{"formula": "Cs2RbFeF6", "sg": "No. 225", "xc": "EV93", "remark": "other calculations of this phase find no net moment", "total magnetic moment [μB per formula unit]": 5.0}
{"formula": "Na2AgGaBi2", "sg": "No. 156", "xc": "r2SCAN+rVV10", "net moment per formula unit [μB]": 0.00}
{"formula": "Nb5GaB2", "sg": "No. 140", "xc": "r2SCAN", "total magnetic moment per formula unit [μB]": 0.00}
{"formula": "Sr2AlCrAsO3", "sg": "P4/nmm", "xc": "r2SCAN", "total magnetic moment [μB per formula unit]": 0.00}
{"formula": "InGa2CrS6", "sg": "No. 15", "xc": "r2SCAN", "magnetic moment [μB per formula unit]": 0.00}
{"formula": "PdThS3", "sg": "No. 62", "xc": "r2SCAN+rVV10", "total magnetic moment per formula unit [μB]": 0.00}
{"formula": "HfTiTa2O8", "sg": "No. 21", "xc": "PBEsol", "remark": "another spin order may be lower", "total spin moment [μB per formula unit]": 1.28}
{"formula": "Sr4HgCdSn2", "sg": "No. 166", "xc": "r2SCAN", "magnetic moment [μB/formula unit]": 0.00}
{"formula": "BaMnO3", "sg": "No. 186", "xc": "SCAN", "remark": "other calculations of this phase find no net moment", "total spin moment per formula unit [μB]": 3.0}
{"formula": "NaBiO3", "sg": "R3c", "xc": "r2SCAN", "total spin moment per formula unit [μB]": 0.00}
{"formula": "Mn2Fe5Ni", "sg": "No. 38", "xc": "PBEsol", "remark": "another spin order may be lower", "total spin moment [μB per formula unit]": 13.21}
{"formula": "Sr2Bi2CuTi3O12", "sg": "No. 5", "xc": "r2SCAN", "remark": "the magnetic order is undecided", "magnetic moment [μB per formula unit]": 1.0}
{"formula": "InBO3", "sg": "C2", "xc": "r2SCAN", "total spin moment [μB per formula unit]": 0.00}
{"formula": "Mn2Fe4AlIn5", "sg": "No. 139", "xc": "PBEsol", "remark": "another spin order may be lower", "magnetic moment [μB/formula unit]": 14.10}
{"formula": "Y2PdMn3Ga4", "sg": "No. 115", "xc": "PBEsol", "remark": "another spin order may be lower", "total magnetic moment per formula unit [μB]": 9.38}
{"formula": "ZrCoNiAl", "sg": "F-43m", "xc": "r2SCAN", "total magnetic moment [μB/formula unit]": 2.0}
{"formula": "Fe9Ge", "sg": "No. 5", "xc": "r2SCAN", "magnetic moment [μB/formula unit]": 24.38}
{"formula": "FeCuC5N6O", "sg": "I4mm", "xc": "PBEsol+U", "remark": "other calculations of this phase find no net moment", "total spin moment per formula unit [μB]": 1.00}
{"formula": "CsTa28Nb16Sb8", "sg": "No. 123", "xc": "r2SCAN", "total magnetic moment per formula unit [μB]": 0.00}
{"formula": "Li3Mn2Ga2Te7", "sg": "No. 5", "xc": "r2SCAN", "total spin moment [μB per formula unit]": 9.00}
{"formula": "UAu2Ge2", "sg": "No. 139", "xc": "HSE06", "remark": "not the ground state", "net magnetic moment [μB per formula unit]": 2.95}
{"formula": "Gd3GaO6", "sg": "No. 146", "xc": "PBEsol+U", "remark": "another spin order may be lower", "total spin moment per formula unit [μB]": 21.0}
{"formula": "PbAl2S4", "sg": "No. 97", "xc": "r2SCAN+rVV10", "magnetic moment [μB/formula unit]": 0.00}
{"formula": "Li2CoTeO6", "sg": "No. 1", "xc": "r2SCAN+U", "remark": "the magnetic order is undecided", "net magnetic moment [μB/formula unit]": 1.0}
{"formula": "NiPt5", "sg": "Cmmm", "xc": "r2SCAN", "total magnetic moment per formula unit [μB]": 2.16}
{"formula": "CsRbFeO2", "sg": "No. 19", "xc": "r2SCAN", "magnetic moment [μB per formula unit]": 0.00}
{"formula": "Sc2ON", "sg": "No. 141", "xc": "r2SCAN", "net magnetic moment [μB per formula unit]": 0.00}
{"formula": "TlCdSbS3", "sg": "Pmn21", "xc": "r2SCAN", "total magnetic moment [μB per formula unit]": 0.00}
{"formula": "Cs3K2IrO6", "sg": "No. 12", "xc": "r2SCAN", "magnetic moment [μB/formula unit]": 2.00}
{"formula": "Fe2CoNi", "sg": "No. 123", "xc": "PBE", "remark": "doubtful: the cell's symmetry or starting geometry may have kept it from a lower structure", "net moment per formula unit [μB]": 7.77}
{"formula": "CaPb3Br8", "sg": "Pm-3m", "xc": "r2SCAN+rVV10", "net magnetic moment [μB per formula unit]": 0.00}
{"formula": "Dy3Fe2Si3", "sg": "No. 63", "xc": "r2SCAN", "remark": "4f moments left out", "total magnetic moment per formula unit [μ_B]": 0.00}